Computed values

Within DD-RSH-CAM, a vacancy on the Cu sublattice in AgCuGa$_2$Se$_4$ (I-4, #82) is found to have a (-1/0) acceptor level above the valence band of 0.05 eV and a (-1/0) acceptor level below the conduction band of 1.77 eV.
Within r2SCAN+rVV10, AgIn$_2$PSe$_2$ (I-4m2, #119) (remark: without LO-TO splitting) is found to have a maximum zone-center phonon frequency (no LO-TO splitting) of 317 cm-1.
Ca$_3$Pt$_4$Al$_7$ (C2/m, #12) was studied in DFT-r2SCAN, where its unscreened Drude plasma frequency ħω_p equals 3.86 eV, its smallest eigenvalue of the unscreened plasma frequency tensor equals 2.68 eV, its lowest-energy plasmon equals 15.05 eV, its Q$_{LSP}$ (−ε′/ε″) at 633 nm equals 0.62, its solar absorptance at zero transmittance equals 33 % and its luminous transmittance of a 10 nm thick film equals 26 %.
Within DFT-r2SCAN, AlBaGa2Ru (P4/mmm) is found to have a density of states at the Fermi level of 0.51 per eV per atom.